crystal; space group; theory; result
CdI2-type ZrTe₂; -; r²SCAN; "unit cell volume (3 atoms) 97.65 Å³; volume per atom 32.55 Å³"
ullmannite-type BiIrS; -; r2SCAN+D3; unit cell volume (Z = 4) 233.2 Å³
hexagonal ReBeCN; P6₃mc, No. 186; r²SCAN; "unit cell volume 71.52 Å³; number of atoms in the cell 8"
trigonal UO₃; P3̄m1, No. 164; r2SCAN+rVV10; "unit cell volume 109.8 Å³; number of atoms in the cell 8; volume per atom 13.73 Å³"
tetragonal Mn₃ZnF₈; P4̄2m, No. 111; PET-OMat-S (machine-learned potential); unit cell volume (Z = 1) 145.7 Å³
rhombohedral RbBiS₂; R3̄m, No. 166; PET-MAD-S 1.6 (machine-learned potential); "unit cell volume (hexagonal axes) 348.3 Å³; number of formula units Z 3"
chalcopyrite NaPN₂; -; r²SCAN; "volume of the conventional unit cell (Z = 4) 171.7 Å³; volume per atom 10.73 Å³"
rhombohedral MoF₃; R3̄c, No. 167; r2SCAN+rVV10; unit cell volume (hexagonal axes, 24 atoms) 322.6 Å³
Sn4S3Te5; Pm; r2SCAN+D3(BJ); "volume of the unit cell 347.3 Å³; number of atoms in the cell 12"
hexagonal Cu₃V₂Sb₄; P6₃/mmc, No. 194; RPBE; "cell volume V 355.0 Å³; number of formula units Z 2"
monoclinic ordered Al₀.₂₅In₀.₂₅Ga₀.₅Sb; Pm, No. 6; PET-OMAD-S (machine-learned potential); "unit-cell volume (8 atoms) 240.7 Å³; volume per atom 30.09 Å³"
Cs2PdSe2; Pbam; GGA-PBEsol; "cell volume V 313.2 Å³; number of formula units Z 2"